Simulation summary

[DD-r2SCANH with spin-orbit coupling] Mg2TaN3 (Cmcm): offset of the lowest direct gap above the band gap computed with DD-r²SCANH = 0.08 eV
[DD-r2SCANH with spin-orbit coupling] wurtzite-derived MgGeN2: offset of the lowest direct gap above the band gap computed with DD-r²SCANH = 0.00 eV
[DD-r2SCANH with spin-orbit coupling] CaIn2P2 (P6_3/mmc): offset of the lowest direct gap above the band gap computed with DD-r²SCANH = 0.22 eV